First-principles data

CuPdP2O7 (space group Cc) | r2SCAN+rVV10 | cell volume: 520.1 Å³ | number of atoms in the cell: 44
TiNb4C4 (space group C2/m) | DFT (r2SCAN) | cell volume: 217.4 Å³ | number of atoms in the cell: 18
K3Cu2MgF9 (space group Cmcm) | DFT (r2SCAN) | cell volume: 777.0 Å³ | number of formula units Z: 4 | volume per atom: 12.95 Å³
Tl2Np2ZrSe6 (space group C2/m) | r2SCAN+rVV10 | cell volume: 671.2 Å³ | number of formula units Z: 2
ZnGeAsP (space group P2) | hybrid DFT (HSE06) | cell volume: 256.6 Å³ | number of atoms in the cell: 12 | volume per atom: 21.38 Å³
CuMg3AlTe5 (space group C222) | r2SCAN+rVV10 | cell volume: 1228 Å³ | number of atoms in the cell: 40
UPtAs (space group C2/m) | DFT (r2SCAN) | cell volume: 252.0 Å³ | number of atoms in the cell: 12
ZrSc5Ru2Pt4 (space group I4/mmm) | SG4 | cell volume: 408.1 Å³ | number of atoms in the cell: 24 | volume per atom: 17.01 Å³
Ca2ZnO3 (space group Immm) | TM | cell volume (Z = 2): 150.3 Å³
Ba2H4P2O6(HPO4) (space group P1) | DFT (r2SCAN) | cell volume: 275.2 Å³ | number of atoms in the cell: 20
Ca2ZnAl (space group P4/mmm) | DFT (r2SCAN) | cell volume: 100.1 Å³ | number of atoms in the cell: 4
K2Sn2S5 (space group C2/c) | DFT (PBE) | cell volume (36 atoms): 1006 Å³
AgAuCl4 (space group C2/c) | DFT (LDA) | cell volume: 517.9 Å³ | number of formula units Z: 4
NaCaSbO4 (space group Pmc21) | DFT (r2SCAN) | cell volume (Z = 2): 177.5 Å³ | volume per atom: 12.68 Å³
Nb5SeO (space group Cmmm) | r2SCAN+D3(BJ) | cell volume: 493.1 Å³ | number of atoms in the cell: 28
Pb2InTaO6 (space group R3) | hybrid DFT (HSE06) | cell volume (hexagonal axes, 30 atoms): 417.3 Å³ | volume per atom: 13.91 Å³
TiHg2 (space group I4/mmm) | DFT (r2SCAN) | cell volume: 118.5 Å³ | number of formula units Z: 2 | volume per atom: 19.75 Å³
CH4N2Te (space group Pnma) | HSE06+D3 | cell volume (32 atoms): 451.5 Å³
Ba13Au14Bi14 (space group P-3) | DFT (r2SCAN) | cell volume: 1389 Å³ | number of formula units Z: 1 | volume per atom: 33.87 Å³
ordered In0.5Ga0.5Te (space group P4/ncc) | rev-vdW-DF2 | cell volume (16 atoms): 480.0 Å³
KNiO6I (space group P312) | vdW-DF-C09 | cell volume: 131.4 Å³ | number of atoms in the cell: 9 | volume per atom: 14.60 Å³
HfTiVN3 (space group P3m1) | DFT (PBE) (remark: doubtful) | cell volume (6 atoms): 60.31 Å³
YFe3Al9 (space group C2/m) | DFT (PBE) | cell volume: 392.1 Å³ | number of formula units Z: 2
FeB-type TiSi | PET-OMat-S (machine-learned potential) | cell volume (8 atoms): 119.6 Å³